Simulation summary

Compound & Space group & Case & Theory & Remark & Result \\
\hline
Mo$_2$SSe$_2$Te & P3m1 & lattice parameters set to Sn$_2$SSe$_2$Te values & DFT (r2SCAN) & - & density of states within about 0.2 eV of the Fermi level 0.542 states/eV per atom; spin polarisation near the Fermi level 95.70 %; largest spin moment on one atom 2.129 μB \\
CaRuO$_3$ & Pnma & - & DFT (r2SCAN) & - & vibrational free energy (50 K) 61 meV/atom; vibrational free energy (100 K) 60 meV/atom; vibrational free energy (200 K) 52 meV/atom; vibrational free energy (298 K) 36 meV/atom; vibrational free energy (600 K) -50 meV/atom; vibrational free energy (1000 K) -221 meV/atom \\
CuMoO$_4$-III & P-1 & Co$_{\mathrm{Mo}}$, 1-in-4 replacement & DFT (r2SCAN) & not the ground state & substitution energy 6.77 eV \\
Ni$_2$PtGe & I4/mcm & - & DFT (r2SCAN) & - & quadrupole coupling size (Ge) 16.7 MHz; highest NQR line (Ge) 2.78 MHz \\